First-principles data

r²SCAN gives LaSc (space group Cmcm, #63) a cell volume V (8 atoms) of 254.8 Å³.
r²SCAN predicts that Sc3Zn (space group Immm, #71) has a volume of the conventional unit cell (8 atoms) of 172.3 Å³.
rVV10 gives Ba2YInTe5 (space group Cmc2_1, #36) a cell volume of 1345 Å³ and a number of atoms in the cell of 36.
r2SCAN+rVV10 predicts that TeSO (space group P-62m, #189) has a unit cell volume of 214.4 Å³, a number of atoms in the cell of 9 and a volume per atom of 23.82 Å³.
GGA-PBEsol gives ZrMoC2 (space group P4/mmm, #123) a unit cell volume of 45.19 Å³ and a number of formula units Z of 1.
HSE gives Ba2RuAlO6 (space group Fm-3m, #225) (remark: not the ground state) a cell volume (40 atoms) of 486.7 Å³.
HSE gives NiCu2 (space group C2/m, #12) a unit cell volume (Z = 4) of 136.6 Å³ and a volume per atom of 11.38 Å³.
r²SCAN predicts that SrTaNO2 (space group I4cm, #108) has a unit cell volume of 263.5 Å³, a number of atoms in the cell of 20 and a volume per atom of 13.17 Å³.
r²SCAN gives VMnFeGa (space group F-43m, #216) (remark: doubtful) a unit cell volume of 212.8 Å³ and a number of formula units Z of 4.
PET-OMAD-S+D3(BJ) (machine-learned potential) gives O1-nickel dioxide a unit cell volume of 29.32 Å³ and a number of formula units Z of 1.
r2SCAN+rVV10 gives Ce2Sm2C2Br2Cl3 (space group C2/m) a unit cell volume of 551.8 Å³ and a number of formula units Z of 2.
r²SCAN gives Cs12RhIr3F28 (space group Immm, #71) a volume of the conventional unit cell of 1808 Å³ and a number of atoms in the cell of 88.